Within r²SCAN shifted to the HSE06 gap, NbSbO5 [C2/c, no. 15] is found to have a c-axis refractive index at 589 nm of 2.05, a real part of the refractive index for E ∥ b at 589 nm of 2.11 and a refractive index n at 589 nm for polarisation normal to (100) of 2.34.
KP2HS6 [C2/c] was studied in r²SCAN+rVV10 shifted to the HSE06 gap, where its index of refraction at 589 nm for light polarized 20° from the c-axis equals 2.15, its real part of the refractive index for E ∥ b at 589 nm equals 2.18 and its refractive index at 589 nm in a direction 42° from the a axis equals 2.38.
KNbS6 [Cc, no. 9] was studied in r²SCAN shifted to the HSE06 gap, where its refractive index at 589 nm in a direction 9° from the a axis equals 2.53, its real part of the refractive index for E ∥ b at 589 nm equals 2.58 and its refractive index at 589 nm nearly normal to the ab plane equals 2.76.
Within r²SCAN shifted to the HSE06 gap, NaAgTcF6 [P-31c] is found to have a RI at 589 nm (polarization ⊥ c) of 1.62 and a c-axis refractive index at 589 nm of 1.61.
In2GeSe [I-42d, no. 122] was studied in r²SCAN+rVV10 shifted to the HSE06 gap, where its RI at 589 nm (polarization ⊥ c) equals 4.36 and its c-axis refractive index at 589 nm equals 4.54.
Within r²SCAN+rVV10 shifted to the HSE06 gap, RbCeTeSe [R3m, no. 160] is found to have a RI at 589 nm (polarization ⊥ c) of 2.37 and a c-axis refractive index at 589 nm of 2.22.
CdAsP [I212121, no. 24] was studied in r²SCAN shifted to the HSE06 gap, where its na(589 nm) equals 4.22, its real part of the refractive index for E ∥ b at 589 nm equals 3.82 and its c-axis refractive index at 589 nm equals 4.28.
Sr(BrO3)2·H2O [C2/c, no. 15] was studied in r²SCAN shifted to the HSE06 gap, where its real part of the refractive index for E ∥ b at 589 nm equals 1.75, its refractive index at 589 nm in a direction 23° from the a axis equals 1.76 and its index of refraction at 589 nm for light polarized 66° from the c-axis equals 1.88.
LaFeN3 [C2/m, no. 12] was studied in r²SCAN shifted to the HSE06 gap, where its refractive index at 589 nm in a direction 10° from the a axis equals 3.08, its real part of the refractive index for E ∥ b at 589 nm equals 3.50 and its index of refraction at 589 nm for light polarized 23° from the c-axis equals 5.39.
Within r²SCAN+rVV10 shifted to the HSE06 gap, SrSn2Te3 [P-3m1, no. 164] is found to have a RI at 589 nm (polarization ⊥ c) of 5.74 and a c-axis refractive index at 589 nm of 5.16.
Na2NiS2 [Cmc21, no. 36] was studied in r²SCAN shifted to the HSE06 gap, where its na(589 nm) equals 2.74, its real part of the refractive index for E ∥ b at 589 nm equals 2.16 and its c-axis refractive index at 589 nm equals 2.31.
K3Ce2ScS6 [C2/m, no. 12] was studied in r²SCAN+rVV10 shifted to the HSE06 gap, where its RI (λ = 589 nm, ⊥ ab plane) equals 2.01, its real part of the refractive index for E ∥ b at 589 nm equals 2.15 and its na(589 nm) equals 2.15.
Within r²SCAN+U shifted to the HSE06 gap, Ca2CrHfO6 [P21/c] is found to have a real part of the refractive index for E ∥ b at 589 nm of 2.26, a refractive index at 589 nm in a direction 9° from the a axis of 2.35 and a refractive index at 589 nm nearly normal to the ab plane of 2.47.
Within r²SCAN+rVV10 shifted to the HSE06 gap, C2H6F3NOSi [P21/c, no. 14] is found to have a refractive index at 589 nm in a direction 24° from the a axis of 1.45, an index of refraction at 589 nm for light polarized 42° from the c-axis of 1.46 and a real part of the refractive index for E ∥ b at 589 nm of 1.52.
SrTeSe2 [Cmc21, no. 36] was studied in r²SCAN+rVV10 shifted to the HSE06 gap, where its na(589 nm) equals 3.79, its real part of the refractive index for E ∥ b at 589 nm equals 2.87 and its c-axis refractive index at 589 nm equals 3.09.
RbTe3 [C2/m, no. 12] was studied in r²SCAN+rVV10 shifted to the HSE06 gap, where its na(589 nm) equals 1.67, its RI (λ = 589 nm, ⊥ ab plane) equals 1.93 and its real part of the refractive index for E ∥ b at 589 nm equals 5.26.
Within r²SCAN shifted to the HSE06 gap, tetragonal CsN3 is found to have a RI at 589 nm (polarization ⊥ c) of 1.86 and a c-axis refractive index at 589 nm of 1.51.
Fr2PbF6 [P-3m1, no. 164] was studied in r²SCAN shifted to the HSE06 gap, where its RI at 589 nm (polarization ⊥ c) equals 1.60 and its c-axis refractive index at 589 nm equals 1.59.
orthorhombic CsPbBr3 was studied in r²SCAN+rVV10 shifted to the HSE06 gap, where its na(589 nm) equals 2.18, its real part of the refractive index for E ∥ b at 589 nm equals 2.21 and its c-axis refractive index at 589 nm equals 2.15.